DFT results

Calculations on WSi₂ (P6₂22, no. 180) with Boltzmann transport with scattering in proportion to the density of states (r2SCAN's bands fitted to HSE06's, with spin-orbit coupling) yield a Seebeck coefficient α (no doping, 600 K, 1/τ ∝ DOS) of -185 uV/K, a thermopower at 600 K for electron doping of 10²⁰ cm⁻³ in the DOS scattering model of -102 uV/K and a thermoelectric power for 10²⁰ holes/cm³ at 600 K in the DOS scattering model of 154 uV/K.